Be2Sn2AsP3 [C2], Ti dopant on a Sn site (TiSn) | the study of a defect in HSE06 (with r²SCAN's lattice and size correction) | HSE06 defect acceptor level above the VBM: 0.81 eV | ionisation energy of the defect's deepest level with respect to the nearer band edge (HSE06): 0.66 eV
CoTi(PO4)2 [P-1] | r²SCAN+U | effective electron mass in the a direction: 8.4 mₑ | effective electron mass in the b direction: 12 mₑ | out-of-plane (⊥ ab) electron effective mass m*: 34 mₑ
Mn2FeIr2CoAl2 [P-4m2] | HISS | net magnetization: 1.6 μB per atom
Na4CuO3 [Cc], start: r²SCAN | G0W0@r²SCAN | r2SCAN+G0W0 band gap: 2.96 eV | G0W0/r2SCAN lowest spin-allowed direct bandgap: 2.99 eV | energy separation between spin-up and spin-down conduction band edges from one-shot GW on r2SCAN: 0.18 eV | quasiparticle spin splitting of the VB edge in r²SCAN-based G_0W_0: 0.13 eV